DFT results

HfNiCuAl [P63mc] by r2SCAN → nearest neighbours (Ni–Al) 2.45 Å, nearest neighbours (Cu–Al) 2.51 Å, nearest neighbours (Hf–Cu) 2.65 Å
tetragonal Cs2 I7 K1 Mg2 [I4/mmm, no. 139] by r²SCAN+rVV10 → nearest neighbours (Mg–I) 2.86 Å, nearest neighbours (Cs–I) 3.81 Å, nearest neighbours (K–I) 3.99 Å
monoclinic As2 In1 Se3 Y6 [C2/m, no. 12] by r²SCAN+rVV10 → nearest neighbours (Y–As) 2.85 Å, nearest neighbours (Y–Se) 2.87 Å, nearest neighbours (Y–In) 2.96 Å
tetragonal O1 Sb1 Se2 Y1 [P4/nmm, no. 129] by r²SCAN+rVV10 → nearest neighbours (Y–O) 2.26 Å, nearest neighbours (Sb–Se) 2.55 Å
tetragonal Cr1 V1 W2 [P4/mmm, no. 123] by r2SCAN → nearest neighbours (W–Cr) 2.62 Å, nearest neighbours (V–W) 2.65 Å
orthorhombic LiI·H$_{2}$O [Pmma, no. 51] by r²SCAN+rVV10 → nearest neighbours (O–H) 0.98 Å, nearest neighbours (Li–O) 2.04 Å, nearest neighbours (H–I) 2.64 Å
Sr2MnPt4Ga3 [P-4m2] by r2SCAN → nearest neighbours (Pt–Ga) 2.55 Å, nearest neighbours (Mn–Pt) 2.59 Å, nearest neighbours (Sr–Pt) 3.26 Å
monoclinic Ca3 N1 Sr1 [P2$_{1}$/c, no. 14] by r²SCAN+rVV10 → nearest neighbours (Ca–N) 2.37 Å, nearest neighbours (Sr–Ca) 3.87 Å
orthorhombic Ag2 Br3 K1 [Pmmn, no. 59] by r²SCAN+rVV10 → nearest neighbours (Ag–Br) 2.66 Å, nearest neighbours (K–Br) 3.16 Å
SrMn5P3 [Cmcm] by r2SCAN → nearest neighbours (Mn–P) 2.32 Å, nearest neighbours (Sr–P) 3.12 Å
monoclinic Ta1 Zr2 [Cm, no. 8] by r2SCAN → nearest neighbours (Ta–Ta) 2.77 Å, nearest neighbours (Zr–Ta) 2.90 Å
hexagonal Ba4 Ni1 Rh2 Zn1 [P-6m2, no. 187] by r²SCAN+rVV10 → nearest neighbours (Ni–Rh) 2.51 Å, nearest neighbours (Rh–Zn) 2.51 Å, nearest neighbours (Ba–Rh) 3.21 Å
orthorhombic Ba1 Ge5 [Imma, no. 74] by r2SCAN → nearest neighbours (Ge–Ge) 2.57 Å, nearest neighbours (Ba–Ge) 3.37 Å
tetragonal Cd4 Mg1 S5 [I-4, no. 82] by r²SCAN+rVV10 → nearest neighbours (Mg–S) 2.44 Å, nearest neighbours (Cd–S) 2.53 Å
rhombohedral B1 Be2 I1 O3 [R-3c, no. 167] by r2SCAN → nearest neighbours (B–O) 1.37 Å, nearest neighbours (Be–O) 1.60 Å, nearest neighbours (Be–I) 2.55 Å
cubic Co1 Fe1 Ga1 Zr1 [F-43m, no. 216] by r2SCAN → nearest neighbours (Fe–Ga) 2.64 Å, nearest neighbours (Zr–Co) 2.64 Å